Calculated properties

| crystal | symmetry | theory | result |
|---|---|---|---|
| InGa6As7 | I-4m2 | PET-MAD-S 1.6 (machine-learned potential) | unit cell volume (Z = 2) 660.6 Å³ |
| monoclinic Cu2ZnSiSSe3 | Cc | PET-OMAD-S (machine-learned potential) | unit cell volume (Z = 4) 635.9 Å³ |